Cu6Ag intermetallic in I4/mmm; DFT (r2SCAN); mean interband ε″ (800–2500 nm): 4.0
HfPdPtZn intermetallic in I-4m2; DFT (r2SCAN); mean interband ε″ (800–2500 nm): 38
SrSn in Pnma; DFT (r2SCAN); mean interband ε″ (800–2500 nm): 7.1
NbRh2Cu intermetallic in P4/mmm; DFT (r2SCAN); mean interband ε″ (800–2500 nm): 27
Sc3RhO (scandium rhodium oxide) in I4/mcm; DFT (r2SCAN); mean interband ε″ (800–2500 nm): 22
Sr5In2Al3Sn intermetallic in P-6m2; DFT (r2SCAN); mean interband ε″ (800–2500 nm): 24
BaLaAgSi3 (barium lanthanum silver silicide) in Fmmm; DFT (r2SCAN); mean interband ε″ (800–2500 nm): 17
V4W3Cr2 in C2/m; DFT (r2SCAN); mean interband ε″ (800–2500 nm): 43
Sc6BiP2S3 in C2/m; DFT (r2SCAN); mean interband ε″ (800–2500 nm): 15
YGa2Sn intermetallic in P4/mmm; DFT (r2SCAN); mean interband ε″ (800–2500 nm): 41
V4Ru5Cu intermetallic in P4/mmm; DFT (r2SCAN); mean interband ε″ (800–2500 nm): 49
PdZn intermetallic in C2/m; DFT (r2SCAN); mean interband ε″ (800–2500 nm): 20